Simulation summary

r2SCAN + spin-orbit coupling gives 2H-molybdenum sulfide selenide in P63mc (remark: The undoped crystal's own electrons and holes change the coefficient by 10 μV/K or more up to 10¹⁸ per cm³ at 900 K, and the second set's often at heavier doping and lower temperature too. Those values hang on the gap, and on giving electrons and holes the same relaxation time. r2SCAN usually makes a gap too narrow. HSE06 gives these bands a gap of 1.35 eV) an intrinsic carrier density at 600 K of 1.4e+16 cm⁻³ and an intrinsic carrier density at 900 K of 5.8e+17 cm⁻³.
r2SCAN + spin-orbit coupling gives AgGaSnTe4 in I-4 (remark: The undoped crystal's own electrons and holes change the coefficient by 10 μV/K or more up to 10¹⁹ per cm³ at 900 K, and the second set's often at heavier doping and lower temperature too. Those values hang on the gap, and on giving electrons and holes the same relaxation time. r2SCAN usually makes a gap too narrow. HSE06 gives these bands a gap of 0.96 eV) an intrinsic carrier density at 300 K of 5.1e+13 cm⁻³, an intrinsic carrier density at 600 K of 6.5e+16 cm⁻³ and an intrinsic carrier density at 900 K of 1.2e+18 cm⁻³.
HSE06 + spin-orbit coupling gives Zr3Ni4Ge4 in Immm an intrinsic carrier density at 300 K of 6.4e+20 cm⁻³, an intrinsic carrier density at 600 K of 8e+20 cm⁻³ and an intrinsic carrier density at 900 K of 1e+21 cm⁻³.
HSE06 + spin-orbit coupling gives Bi3ScSe6 in P21/m an intrinsic carrier density at 300 K of 3.5e+14 cm⁻³, an intrinsic carrier density at 600 K of 2.8e+17 cm⁻³ and an intrinsic carrier density at 900 K of 3.6e+18 cm⁻³.
HSE06 + spin-orbit coupling gives body-centered tetragonal niobium dioxide in I41/a an intrinsic carrier density at 900 K of 1.5e+17 cm⁻³.
r2SCAN + spin-orbit coupling predicts that Mg2PtSi in P63/mmc (remark: The undoped crystal's own electrons and holes change the coefficient by 10 μV/K or more up to 10²¹ per cm³ at 300 K, up to 10²¹ at 600 K and up to 10²¹ at 900 K, and the second set's often at heavier doping and lower temperature too. Those values hang on the overlap, and on giving electrons and holes the same relaxation time) has an intrinsic carrier density at 300 K of 3.1e+21 cm⁻³, an intrinsic carrier density at 600 K of 3.1e+21 cm⁻³ and an intrinsic carrier density at 900 K of 3.2e+21 cm⁻³.
HSE06 + spin-orbit coupling predicts that CaYBiSe4 in P2/m has an intrinsic carrier density at 900 K of 4e+15 cm⁻³.
HSE06 + spin-orbit coupling gives AuInTe2 in I-42m an intrinsic carrier density at 900 K of 1.9e+15 cm⁻³.
r2SCAN + spin-orbit coupling gives AgCuZnGeTe4 in I-4 (remark: The undoped crystal's own electrons and holes change the coefficient by 10 μV/K or more up to 10²⁰ per cm³ at 300 K, up to 10²⁰ at 600 K and up to 10²⁰ at 900 K, and the second set's often at heavier doping and lower temperature too. Those values, of which some even have their sign reversed, hang on the overlap, and on giving electrons and holes the same relaxation time. r2SCAN can close a real gap. HSE06 gives these bands a gap of 0.19 eV) an intrinsic carrier density at 300 K of 6.3e+19 cm⁻³, an intrinsic carrier density at 600 K of 8.5e+19 cm⁻³ and an intrinsic carrier density at 900 K of 1.2e+20 cm⁻³.
r2SCAN + spin-orbit coupling gives Bi3SbS6 in P21/m (remark: The undoped crystal's own electrons and holes change the coefficient by 10 μV/K or more up to 10¹⁹ per cm³ at 900 K, and the second set's often at heavier doping and lower temperature too. Those values, of which some even have their sign reversed, hang on the gap, and on giving electrons and holes the same relaxation time. r2SCAN usually makes a gap too narrow. HSE06 gives these bands a gap of 1.19 eV) an intrinsic carrier density at 600 K of 2.5e+16 cm⁻³ and an intrinsic carrier density at 900 K of 9.3e+17 cm⁻³.
r2SCAN + spin-orbit coupling predicts that molybdenum digermanide in Pnma (remark: The undoped crystal's own electrons and holes change the coefficient by 10 μV/K or more up to 10²¹ per cm³ at 300 K, up to 10²¹ at 600 K and up to 10²¹ at 900 K, and the second set's often at heavier doping and lower temperature too. Those values, of which some even have their sign reversed, hang on the overlap, and on giving electrons and holes the same relaxation time) has an intrinsic carrier density at 300 K of 2.8e+20 cm⁻³, an intrinsic carrier density at 600 K of 3.4e+20 cm⁻³ and an intrinsic carrier density at 900 K of 4.3e+20 cm⁻³.
HSE06 + spin-orbit coupling gives AgInTeS4 in Imma an intrinsic carrier density at 600 K of 2.2e+15 cm⁻³ and an intrinsic carrier density at 900 K of 1.7e+17 cm⁻³.
r2SCAN + spin-orbit coupling gives HfTi2Ni2Pd2As4 in Pm (remark: The undoped crystal's own electrons and holes change the coefficient by 10 μV/K or more up to 10²⁰ per cm³ at 300 K, up to 10²¹ at 600 K and up to 10²¹ at 900 K, and the second set's often at heavier doping and lower temperature too. Those values, of which some even have their sign reversed, hang on the overlap, and on giving electrons and holes the same relaxation time. r2SCAN can close a real gap. HSE06 gives these bands no gap) an intrinsic carrier density at 300 K of 1.6e+20 cm⁻³, an intrinsic carrier density at 600 K of 3.8e+20 cm⁻³ and an intrinsic carrier density at 900 K of 6.9e+20 cm⁻³.
HSE06 + spin-orbit coupling gives ordered Cd0.8Zn0.2Se in R3m an intrinsic carrier density at 900 K of 2.4e+15 cm⁻³.
HSE06 + spin-orbit coupling gives ordered Sn0.2Ge0.8Te0.8Se0.2 in R3m an intrinsic carrier density at 300 K of 1.3e+14 cm⁻³, an intrinsic carrier density at 600 K of 1.4e+17 cm⁻³ and an intrinsic carrier density at 900 K of 2e+18 cm⁻³.
HSE06 + spin-orbit coupling predicts that MgSb4Se7 in C2/m has an intrinsic carrier density at 300 K of 4.3e+13 cm⁻³, an intrinsic carrier density at 600 K of 6.9e+16 cm⁻³ and an intrinsic carrier density at 900 K of 1.2e+18 cm⁻³.
HSE06 + spin-orbit coupling gives C16H8Cl2Cu2N4O2 in P-1 (remark: The electrons are so heavy that they may hop rather than move in bands, which the calculation assumes) an intrinsic carrier density at 600 K of 3.8e+17 cm⁻³ and an intrinsic carrier density at 900 K of 7.8e+18 cm⁻³.
HSE06 + spin-orbit coupling predicts that Ag2CdSiTe2Se2 in Fmm2 has an intrinsic carrier density at 600 K of 2.8e+15 cm⁻³ and an intrinsic carrier density at 900 K of 1.2e+17 cm⁻³.
r2SCAN + spin-orbit coupling gives tin diselenide in R-3m (remark: The undoped crystal's own electrons and holes change the coefficient by 10 μV/K or more up to 10¹⁹ per cm³ at 600 K and up to 10²⁰ at 900 K, and the second set's often at heavier doping and lower temperature too. Those values, of which some even have their sign reversed, hang on the gap, and on giving electrons and holes the same relaxation time. r2SCAN usually makes a gap too narrow. HSE06 gives these bands a gap of 0.95 eV) an intrinsic carrier density at 300 K of 7.5e+14 cm⁻³, an intrinsic carrier density at 600 K of 7.2e+17 cm⁻³ and an intrinsic carrier density at 900 K of 9e+18 cm⁻³.
r2SCAN + spin-orbit coupling predicts that lithium arsenide in P63/mmc (remark: The undoped crystal's own electrons and holes change the coefficient by 10 μV/K or more up to 10¹⁸ per cm³ at 900 K, and the second set's often at heavier doping and lower temperature too. Those values hang on the gap, and on giving electrons and holes the same relaxation time. r2SCAN usually makes a gap too narrow. HSE06 gives these bands a gap of 1.08 eV) has an intrinsic carrier density at 600 K of 3.5e+15 cm⁻³ and an intrinsic carrier density at 900 K of 1.6e+17 cm⁻³.
HSE06 + spin-orbit coupling gives TaRhSn in F-43m an intrinsic carrier density at 900 K of 2.5e+16 cm⁻³.